cubic TcK$_{2}$I$_{6}$ [Fm$\bar{3}$m]
functional: r2SCAN+rVV10
total spin moment per formula unit: 0.00 μB

cubic MnFe [Pm$\bar{3}$m]
functional: MS2
remark: other calculations of this phase find no net moment
total spin moment per formula unit: 6.02 μB

cubic InNi$_{4}$Y [F$\bar{4}$3m]
functional: r2SCAN
total spin moment per formula unit: 0.00 μB

orthorhombic Ga$_{3}$ZnPd$_{2}$Ir$_{4}$Fe$_{2}$Ti$_{4}$ [Fmm2]
functional: v2-sregTM
remark: another spin order may be lower
total spin moment per formula unit: 1.08 μB

hexagonal Hg$_{3}$Sr [P6$_{3}$/mmc]
functional: r2SCAN
total spin moment per formula unit: 0.00 μB

tetragonal BiTl$_{9}$Te$_{6}$ [I4/m]
functional: r2SCAN+rVV10
total spin moment per formula unit: 0.00 μB

tetragonal HgLiAsO$_{4}$ [I$\bar{4}$]
functional: r2SCAN
total spin moment per formula unit: 0.00 μB

tetragonal CrFeYSi$_{2}$ [I$\bar{4}$m2]
functional: LDA
remark: other calculations of this phase find no net moment
total spin moment per formula unit: 2.01 μB